Simulation summary

a film of silver subfluoride (10-10) [P-3m1] on zinc selenide (100) [F-43m], coincidence cell 2 was studied in r2SCAN+rVV10, where its minimum interfacial distance equals 1.99 Å and its interface dipole potential equals 0.462 eV.
Within r2SCAN+rVV10, a film of CuAu3(100) [Pm-3m] on titanium dioxide (100) [P42/mnm] is found to have a minimum interfacial distance of 1.97 Å and an interface dipole potential of -0.52 eV.